DFT results

crystal	symmetry	functional	result
Ta₂NbV₃C₃	#156	r2SCAN+D3(BJ)-ATM	unit-cell volume (9 atoms) 110.8 Å³
YPt₄ZnAl₂	#166	r2SCAN	unit-cell volume (hexagonal axes, 24 atoms) 402.0 Å³; volume per atom 16.75 Å³
BaSnO₂S	#123	PBEsol	unit-cell volume 88.65 Å³; number of atoms in the cell 5; volume per atom 17.73 Å³
VS2	P42/mnm	PBEsol	unit-cell volume 100.2 Å³; number of formula units Z 2; volume per atom 16.70 Å³